DFT results

| Crystal | Space group | Case | experimental value | Theory | Remark | Result |
|---|---|---|---|---|---|---|
| NdFe4B4 | P42/n | - | NdFe4B4 (phase not stated): saturation moment per atom = 0.189 μB (4.2 K, magnetisation in 1.8 T) | r²SCAN | 4f moments left out | maximum magnetic moment on an individual atom 1.82 μB; μ_0M_s 0.00 T; magnitude of the spin polarization at the Fermi level 0.00 %; lowest energy among non-FM spin configurations, referenced to FM -112 meV per magnetic atom |
| scandium niobate | I4₁/a | - | - | r²SCAN | - | band gap pressure coefficient 2.1 meV/GPa; theoretical dE_g/d ln V -0.33 eV; theoretical slope of the minimum direct gap vs. ln(V/V0) -1.34 eV; bulk modulus of elasticity 160 GPa |
| LiPbPdY | F-43m | - | - | MS2 | - | mean atomic volume 19 Å3/atom |
| C21H14O5 | P-1 | - | - | HSE06 | - | theoretical bandgap 3.1 eV |
| sodium germanate | Cmc2₁ | for T = 300 K | - | r²SCAN | - | lattice thermal conductivity κL 5.0 W m⁻¹ K⁻¹; lattice thermal conductivity without isotope scattering 5.0 W m⁻¹ K⁻¹; lattice thermal conductivity at a crystallite size of 100 nm 3.6 W m⁻¹ K⁻¹; thermal diffusivity of the lattice 2.1 mm²/s; CV/V 2.37 MJ/(m³ K); heat-capacity-weighted mean anharmonic linewidth relative to frequency (%) 2.7 |
| Ce₄O₁₁U₂ | C2 | - | - | r2SCAN+U | - | theoretical bandgap 0.0 eV |
| tantalum pentoxide | Pmmn | - | - | r²SCAN | - | frequency of the highest polar LO mode 1007 cm^-1 |
| F₂OPt | Pca2₁ | electrons as charge carriers | - | r2SCAN+SOC | The undoped crystal's own electrons and holes change the coefficient by 10 μV/K or more up to 10¹⁸ per cm³ at 600 K and up to 10¹⁹ at 900 K, and the second set's often at heavier doping and lower temperature too. Those values hang on the gap, and on giving electrons and holes the same relaxation time. r2SCAN usually makes a gap too narrow. HSE06 gives these bands a gap of 2.24 eV | largest ratio of power factor to scattering time at 300 K 6.2 ×10¹⁰ W/(m K² s); largest ratio of power factor to scattering time at 600 K 16 ×10¹⁰ W/(m K² s); largest ratio of power factor to scattering time at 900 K 31 ×10¹⁰ W/(m K² s) |
| F₆NbSr | R-3m | - | - | r²SCAN | - | n-type DOS effective mass 6.2 m0; effective conduction band density of states (300 K) 3.8e+20 per cm³; energy distance to the next-lowest conduction band with the same spin orientation 0.00 eV; exchange splitting between the conduction band minima of the two spin channels 0.45 eV; mh 32 m0; mh* (DOS) 22 m0 |
| Cl₆KNaTh | Cm | cell parameters taken from KNaPuCl₆ | - | HSE06 | - | theoretical direct gap Eg,dir 6.607 eV |
| BaO₁₂Sn₄Zn₃ | Im-3 | chromium atom occupying a tin lattice site | - | r2SCAN with HSE06 band edges | - | E_ZPL (electron capture, initial charge +1) 1.54 eV; reorganisation energy λ for electron capture by a centre of charge +1 0.68 eV; ⟨ħω⟩ (e⁻ capture, initial q = +1) 71 meV; lower bound on the Huang–Rhys factor S for electron capture in charge state +1 9.5; classical NMP barrier (e⁻ capture, initial charge state +1) 0.28 eV; luminescence peak if a centre of charge +1 captures an electron radiatively 0.86 eV |
| La₃O₁₀Re₂ | C2/m | - | - | r²SCAN | - | 2p-projected electron count per O site in the occupied bands 4.8; normalized first moment of the occupied O 2p projected density of states about the VBM -4.05 eV |
| Cr₂GaN MAX phase | - | - | - | r2SCAN+SOC | - | magnetocrystalline anisotropy constant 0.52 MJ/m³; magnetic anisotropy energy (MAE) 0.075 meV per magnetic atom |
| ScCu2NiB | P4/mmm | - | - | HSEsol | - | density of states N(E) averaged over approximately EF ± 0.2 eV 0.325 states/eV per atom |
| MgAuB4 | P6/mmm | 2 + 2 superlattice | - | PBEsol+SOC | - | density of states N(E) averaged over approximately EF ± 0.4 eV 0.275 states/eV per atom |
| Ba₂InLaSe₄ | P2/m | - | - | r2SCAN+rVV10 | - | La–Se nearest-neighbor distance 3.01 angstrom; Ba–Se nearest-neighbor distance 3.20 angstrom; In–Se nearest-neighbor distance 3.20 angstrom |
| Cu₂Si | Cmcm | - | - | r²SCAN | - | elastic stiffness C11 297 GPa; elastic stiffness C12 108 GPa; elastic stiffness C13 105 GPa; elastic stiffness C22 288 GPa; elastic stiffness C23 102 GPa; elastic stiffness C33 189 GPa |
| NiO₈P₂Sn | P2₁/m | for T = 600 K | - | r2SCAN+U | - | cutoff frequency for 50% of the phonon heat transport 59 cm^-1; cutoff frequency for 90% of the phonon heat transport 139 cm^-1 |
| LaRu₄Y | R3m | - | - | r²SCAN | - | average atomic basin volume of lanthanum from Bader analysis 19.4 Å3; average atomic basin volume of yttrium from Bader analysis 14.5 Å3; average atomic basin volume of ruthenium from Bader analysis 19.1 Å3 |
| film of Ag(100) (Fm-3m) on Bi₂O₃(010) (P2₁/c) | - | - | - | r2SCAN+rVV10 with HSE06 band edges | this method failed a lab check: a barrier's change between two metals on one substrate | Schottky barrier to the valence band 2.19 eV |
| NiSnTb | Pnma | - | - | r²SCAN | - | ε1 at 633 nm 1.8; imaginary part of the dielectric function at 633 nm 15 |
| chalcopyrite silver aluminum telluride | - | - | - | r2SCAN+rVV10 | - | average phonon frequency of the Ag atoms 79 cm^-1; average phonon frequency of the Al atoms 280 cm^-1; average phonon frequency of the Te atoms 110 cm^-1 |
| K₃NaO₉Re₂ | P6₃/mmc | - | - | r²SCAN | - | ΔHf -2.0 eV per atom |
| CuF₆Sr₂ | Cmce | - | - | r²SCAN | - | average atomic basin volume of strontium from Bader analysis 16.2 Å3; average atomic basin volume of copper from Bader analysis 11.1 Å3; average atomic basin volume of fluorine from Bader analysis 15.0 Å3 |